r2SCAN predicts that Fe2Al9 (space group P21/c) has a square root of the a-axis mean-square displacement of Fe at 298 K of 0.066 Å, an rms displacement u_rms of Fe along [010] at T = 298 K of 0.062 Å, a root-mean-square displacement of iron along the c axis at 298 K of 0.062 Å, a square root of the a-axis mean-square displacement of Al at 298 K of 0.098 Å, an rms displacement u_rms of Al along [010] at T = 298 K of 0.096 Å and a root-mean-square displacement of aluminum along the c axis at 298 K of 0.092 Å.